According to r²SCAN, orthorhombic holmium cobalt carbide (HoCoC2) [Amm2] has a resistivity rise at 300 K of 0.45 % per K, a resistivity at 77 K of 4.8 μΩ cm, a resistivity of 8nm wire along best of three axes at 300 K of 66 μΩ cm, a current weighted mean free path at 300 K of 5.3 nm, a Drude lifetime at 300 K of 19 fs and an electronic thermal conductivity by Wiedemann Franz at 300 K of 13 W/(m K).
At the PBEsol + spin-orbit coupling level, orthorhombic tungsten cobalt boride (W2CoB2) [Immm] shows a resistivity rise at 300 K of 0.43 % per K, a resistivity at 77 K of 1.9 μΩ cm, a resistivity of 8nm wire along best of three axes at 300 K of 25 μΩ cm, a current weighted mean free path at 300 K of 6.1 nm, a Drude lifetime at 300 K of 15 fs and an electronic thermal conductivity by Wiedemann Franz at 300 K of 37 W/(m K).
At the r²SCAN level, Hf2GaSb3 [P-4m2] shows a resistivity rise at 300 K of 0.35 % per K, a resistivity at 77 K of 5.4 μΩ cm, a resistivity of 8nm wire along best of three axes at 300 K of 43 μΩ cm, a current weighted mean free path at 300 K of 8.2 nm, a Drude lifetime at 300 K of 9.8 fs and an electronic thermal conductivity by Wiedemann Franz at 300 K of 25 W/(m K).
According to r²SCAN, LaNiC2 [Amm2] has a resistivity rise at 300 K of 0.42 % per K, a resistivity at 77 K of 8.3 μΩ cm, a resistivity of 8nm wire along best of three axes at 300 K of 72 μΩ cm, a current weighted mean free path at 300 K of 2.4 nm, a Drude lifetime at 300 K of 6.2 fs and an electronic thermal conductivity by Wiedemann Franz at 300 K of 9.2 W/(m K).
According to PBEsol + spin-orbit coupling, BaPdSn3 [I4mm] has a resistivity rise at 300 K of 0.35 % per K, a resistivity at 77 K of 4.1 μΩ cm, a resistivity of 8nm wire along best of three axes at 300 K of 39 μΩ cm, a current weighted mean free path at 300 K of 11 nm, a Drude lifetime at 300 K of 13 fs and an electronic thermal conductivity by Wiedemann Franz at 300 K of 37 W/(m K).
At the r²SCAN level, hexagonal intermetallic BaMg6Ag4 [P-6m2] shows a resistivity rise at 300 K of 0.35 % per K, a resistivity at 77 K of 4.2 μΩ cm, a resistivity of 8nm wire along best of three axes at 300 K of 24 μΩ cm, a current weighted mean free path at 300 K of 6.7 nm, a Drude lifetime at 300 K of 10 fs and an electronic thermal conductivity by Wiedemann Franz at 300 K of 32 W/(m K).